Computed values

Compound	Space group	System	Theory	Remark	Result
Lu6TcO12	R-3	temperature: 300	r²SCAN	without scattering by spins	lattice thermal conductivity along the most conductive direction at 300 K (BTE, r2SCAN) 2.64 W/(m·K); κL (avg., isotopically pure, 300 K, r2SCAN-BTE) 2.25 W/(m·K); r2SCAN-BTE κl ∥ a at 300 K 2.06 W/(m·K); BTE-calculated b-direction phonon thermal conductivity κph at 300 K in r2SCAN 2.06 W/(m·K); κL along c at 300 K (r2SCAN-BTE) 2.64 W/(m·K)
ZnCdO2	P3m1	-	r²SCAN	-	lattice thermal conductivity along the most conductive direction at 300 K (BTE, r2SCAN) 13.37 W/(m·K); κL (avg., isotopically pure, 300 K, r2SCAN-BTE) 12.68 W/(m·K); proportion of heat-carrying phonon scattering due to four-phonon interactions in an r2SCAN BTE calculation at 300 K 17.3 %; phonon MFP at 50% of cumulative κL at 300 K from the Boltzmann transport equation with r2SCAN 29.4 nm; r2SCAN-BTE κl ∥ a at 300 K 13.37 W/(m·K); BTE-calculated b-direction phonon thermal conductivity κph at 300 K in r2SCAN 13.37 W/(m·K)
TiMoN2	P63/mmc	temperature: 300, grain: 20	r²SCAN	without scattering by electrons; metallic, and in good metals electrons carry most of the heat; the lattice part leaves out scattering by electrons, so may be too high	lattice thermal conductivity along the most conductive direction at 300 K (BTE, r2SCAN) 7.75 W/(m·K); κL (avg., isotopically pure, 300 K, r2SCAN-BTE) 7.67 W/(m·K); r2SCAN-BTE κl ∥ a at 300 K 7.75 W/(m·K); BTE-calculated b-direction phonon thermal conductivity κph at 300 K in r2SCAN 7.75 W/(m·K); κL along c at 300 K (r2SCAN-BTE) 5.86 W/(m·K)
PbTeO3	P41	temperature: 300	r²SCAN	-	lattice thermal conductivity along the most conductive direction at 300 K (BTE, r2SCAN) 0.81 W/(m·K); κL (avg., isotopically pure, 300 K, r2SCAN-BTE) 0.77 W/(m·K); proportion of heat-carrying phonon scattering due to four-phonon interactions in an r2SCAN BTE calculation at 300 K 15.7 %; phonon MFP at 50% of cumulative κL at 300 K from the Boltzmann transport equation with r2SCAN 8.0 nm; r2SCAN-BTE κl ∥ a at 300 K 0.81 W/(m·K); BTE-calculated b-direction phonon thermal conductivity κph at 300 K in r2SCAN 0.81 W/(m·K)
InAlO3	P63/mmc	temperature: 300	r²SCAN	-	lattice thermal conductivity along the most conductive direction at 300 K (BTE, r2SCAN) 30.16 W/(m·K); κL (avg., isotopically pure, 300 K, r2SCAN-BTE) 28.93 W/(m·K); proportion of heat-carrying phonon scattering due to four-phonon interactions in an r2SCAN BTE calculation at 300 K 2.7 %; phonon MFP at 50% of cumulative κL at 300 K from the Boltzmann transport equation with r2SCAN 101.5 nm; r2SCAN-BTE κl ∥ a at 300 K 30.16 W/(m·K); BTE-calculated b-direction phonon thermal conductivity κph at 300 K in r2SCAN 30.16 W/(m·K)
Ga2BeO4	R-3	temperature: 300	r²SCAN	-	lattice thermal conductivity along the most conductive direction at 300 K (BTE, r2SCAN) 19.47 W/(m·K); κL (avg., isotopically pure, 300 K, r2SCAN-BTE) 14.35 W/(m·K); proportion of heat-carrying phonon scattering due to four-phonon interactions in an r2SCAN BTE calculation at 300 K 4.7 %; phonon MFP at 50% of cumulative κL at 300 K from the Boltzmann transport equation with r2SCAN 108.4 nm; r2SCAN-BTE κl ∥ a at 300 K 11.58 W/(m·K); BTE-calculated b-direction phonon thermal conductivity κph at 300 K in r2SCAN 11.58 W/(m·K)
Na3HTe	P63/mmc	-	r²SCAN	-	lattice thermal conductivity along the most conductive direction at 300 K (BTE, r2SCAN) 1.66 W/(m·K)